{"formula": "orthorhombic Na₃Ca₂SbO₆(010) surface", "sg": "Fddd", "xc": "r2SCAN meta-GGA", "surface energy [J/m2]": 0.80}